Computed values

| Crystal | Symmetry | Method | Result |
|---|---|---|---|
| 1T-PtSe2 | P-3m1 | PBE+D3(BJ) | cell volume V 59.19 Å³; number of formula units Z 1 |
| ZrVH4 | R-3m, #166 | PBE | volume of the conventional unit cell (hexagonal axes, Z = 3) 141.5 Å³ |
| InTa7Mo2N10 | P-6m2, #187 | r2SCAN+rVV10 | unit cell volume (Z = 1) 220.8 Å³; volume per atom 11.04 Å³ |
| CaFe3O6 | C2/m, #12 | r2SCAN+U | volume of the unit cell 254.4 Å³; number of formula units Z 2; volume per atom 12.72 Å³ |
| Pb4Cd2O4Br3Cl | P1, #1 | rVV10 | unit cell volume 327.4 Å³; number of atoms in the cell 14 |
| Y2CoNi3Ge4 | P-4m2, #115 | r2SCAN | cell volume V 157.7 Å³; number of formula units Z 1; volume per atom 15.77 Å³ |
| K4BiSbO5 | Amm2 | PBE | unit cell volume 505.4 Å³; number of formula units Z 2; volume per atom 22.97 Å³ |
| YN (yttrium nitride) | P63/mmc, #194 | MACE-MPA-0 (machine-learned potential) | cell volume (4 atoms) 69.43 Å³ |
| SnGe4S2Se3 | R3m, #160 | PBEsol | unit cell volume (hexagonal axes, 30 atoms) 652.2 Å³ |
| Ta2NbMo5 | I4/mmm, #139 | r2SCAN | unit-cell volume 262.2 Å³; number of atoms in the cell 16 |
| YPd3O4 | Pm-3n, #223 | PBEsol | volume of the conventional unit cell 192.5 Å³; number of formula units Z 2 |
| Cd2PaPuO8 | Cmmm, #65 | r2SCAN | unit cell volume (Z = 2) 343.7 Å³ |
| PtNi4 | I4/m | r2SCAN | unit cell volume (10 atoms) 116.0 Å³ |
| Cs2AgCl7 | I4/mmm, #139 | r2SCAN+D4 | unit cell volume 611.3 Å³; number of atoms in the cell 20 |
| ZnCdSi2Bi4 | I-4, #82 | r2SCAN | volume of the unit cell 513.8 Å³; number of formula units Z 2 |
| BaVO3 | Pm-3m | r2SCAN | cell volume 60.95 Å³; number of atoms in the cell 5 |